Simulation summary

Crystal  Symmetry  Theory  Remark  Result
Al3 In1 Y6 Zn2  I4mm  r2SCAN meta-GGA  -  volume of the unit cell 568.3 Å³; number of formula units Z 2
CuMoF5  C2/c  r²SCAN+U  -  volume of the unit cell (28 atoms) 384.4 Å³
Cu2 S1 Se1 Sn1 Te1  P2_1  r2SCAN meta-GGA  -  volume of the unit cell 286.1 Å³; number of atoms in the cell 12
Ag1 Mg2 Rh1  P4/mmm  r²SCAN+rVV10  -  volume of the unit cell (4 atoms) 64.28 Å³; volume per atom 16.07 Å³
Ca1 In1 S1 Se1  R3m  HSE12s  -  volume of the unit cell (hexagonal axes, Z = 3) 295.3 Å³; volume per atom 24.61 Å³
Al3 In1 O6  R3  GGA-PBEsol  -  volume of the unit cell (hexagonal axes) 284.4 Å³; number of atoms in the cell 30; volume per atom 9.479 Å³
Cu1 Nb4 Si1  P4/mcc  GGA-PBEsol  -  volume of the unit cell 190.0 Å³; number of atoms in the cell 12
Al2 S2 Se1  I4_1md  GGA-PBEsol  -  volume of the unit cell (Z = 4) 479.1 Å³
cubic zinc sulphide  -  PET-OMat-S (machine-learned potential)  -  volume of the unit cell 161.7 Å³; number of atoms in the cell 8
Bi1 Ga31 O48  P1  r²SCANh  -  volume of the unit cell 757.6 Å³; number of atoms in the cell 80
N5 Nb2 Ta3  Amm2  GGA-PBEsol  -  volume of the unit cell (20 atoms) 212.9 Å³
Mg6 Sn1 Zr1  Amm2  PET-OMat-S (machine-learned potential)  -  volume of the unit cell 357.7 Å³; number of formula units Z 2
N4 Ti3 Zr1  Cmmm  GGA-PBEsol  -  volume of the unit cell 159.3 Å³; number of formula units Z 2; volume per atom 9.956 Å³
K2 Li4 O3  I4/mmm  r2SCAN meta-GGA  -  volume of the unit cell 205.7 Å³; number of atoms in the cell 18
LuPt2Ni  P4/mmm  PET-OMat-S (machine-learned potential)  -  volume of the unit cell (Z = 1) 63.74 Å³
Ge1 In2 Na2 S6  Cc  HSEsol  -  volume of the unit cell (Z = 4) 1106 Å³; volume per atom 25.14 Å³
As1 In6 P5  Pmm2  GFN1-xTB (tight binding)  -  volume of the unit cell 322.0 Å³; number of atoms in the cell 12
rock-salt scandium monoselenide  -  r2SCAN meta-GGA  -  volume of the unit cell 162.8 Å³; number of atoms in the cell 8; volume per atom 20.35 Å³
BST50  Pmm2  rigid-ion Morse (force field)  doubtful  volume of the unit cell (10 atoms) 124.5 Å³
In3 N3 Nb2 Sc4  C2/c  r2SCAN meta-GGA  -  volume of the unit cell (Z = 4) 789.1 Å³
β-diindium triselenide  -  DFT-LDA  -  volume of the unit cell (hexagonal axes) 360.6 Å³; number of atoms in the cell 15
YPtBi  F-43m  PET-OMat-S (machine-learned potential)  -  volume of the unit cell 307.1 Å³; number of formula units Z 4; volume per atom 25.59 Å³
MnRu2Se5  Cmc21  r²SCAN+rVV10  -  volume of the unit cell 2957 Å³; number of formula units Z 20
As1 Cr1 Se4 Zr2  C2/m  r²SCAN+rVV10  -  volume of the unit cell 730.6 Å³; number of formula units Z 4